According to r²SCAN, SrPd4Au2 (I4/mmm) has an electrons per atom (filled shells, Pd 4d) of 9.5, a band centre from the Fermi level (filled shells, Pd 4d) of -2.03 eV, an electrons per atom (filled shells, Au 5d) of 9.7 and a band centre from the Fermi level (filled shells, Au 5d) of -4.18 eV.
At the r2SCAN+rVV10 level, Ba6BiSb2Br3 (C2/m) shows an electrons per atom (filled shells, Ba 5p) of 6.0, a band centre from the valence band top (filled shells, Ba 5p) of -13.46 eV, an electrons per atom (filled shells, Bi 6s) of 1.8, a band centre from the valence band top (filled shells, Bi 6s) of -9.03 eV, an electrons per atom (filled shells, Bi 6p) of 5.0 and a band centre from the valence band top (filled shells, Bi 6p) of -0.50 eV.